[r²SCAN+rVV10] TaO₂(100) [P4₂/mnm]/V₈N(210) [P4₂/mnm] stack: work of separation = 4.31 J/m^2, closest atomic contact across the interface = 1.93 angstrom, ΔΦ (TaO₂ relative to V₈N) = 0.07 eV
[r²SCAN+rVV10] R-3m AgScO2(0001) on R-3c LaAlO3(0001): work of separation = 1.90 J/m^2, closest atomic contact across the interface = 2.13 angstrom, dipole potential step across the interface = -1.65 eV
[r²SCAN+rVV10] Pa-3 CuS2(100) on P4/nmm Ba2OTe(001) (remark: this method failed a lab check: work of separation): work of separation = 0.410 J/m^2
[r²SCAN+rVV10] SrMg₂Bi₂(101̄1) [P3̄m1]/BaMg₂Bi₂(101̄1) [P3̄m1] stack: work of separation = 0.953 J/m^2, closest atomic contact across the interface = 2.93 angstrom, dipole potential step across the interface = 0.173 eV